{"compound": "Mo3Ru2Cu", "space_group": "P4/mmm", "method": "DFT (r2SCAN)", "density [g/cm³]": 10.72, "mean distance to the nearest neighbour [Å]": 2.700, "lattice constant a [Å]": 2.744, "lattice constant c [Å]": 11.39, "mean distance from the Mo site to its 8 nearest neighbours [Å]": 2.714}
{"compound": "B4As3P", "space_group": "Pmn2_1", "method": "DFT (r2SCAN)", "density [g/cm³]": 4.72, "cohesive energy [eV/atom]": 4.76}
{"compound": "Si5S2", "space_group": "P-4m2", "method": "r2SCAN+D4", "density [g/cm³]": 2.31, "energy above competing phases [meV/atom]": 155}
{"compound": "amorphous Si83Ca17 oxide", "method": "r2SCAN+rVV10", "remark": "a learned potential made the glass", "density [g/cm³]": 2.408, "Young's modulus [GPa]": 63.681, "mean coordination of the cations": 4.271, "mean bond length [Å]": 1.790, "formation energy [eV/atom]": -3.032}
{"compound": "Zn3Te2Se", "space_group": "Cc", "method": "r2SCAN+rVV10", "density [g/cm³]": 5.62, "energy above competing phases [meV/atom]": 13, "cohesive energy [eV/atom]": 2.75}
{"compound": "Mg2Sc2Cu4B", "space_group": "I4/mmm", "method": "DFT (r2SCAN)", "density [g/cm³]": 4.880, "mean distance to the nearest neighbour [Å]": 2.233, "lattice constant a [Å]": 6.151, "lattice constant c [Å]": 7.258, "mean distance from the Cu site to its first shell of neighbours [Å]": 1.973}
{"compound": "Ca6NiIn", "space_group": "P2_1/m", "method": "DFT (r2SCAN)", "density [g/cm³]": 2.55, "cohesive energy [eV/atom]": 2.60, "states at Fermi level [per eV per atom]": 0.736}
{"compound": "PtTiF4", "space_group": "P-1", "method": "r2SCAN+U", "density [g/cm³]": 6.78, "energy above competing phases [meV/atom]": 65, "states at Fermi level [per eV per atom]": 0.34}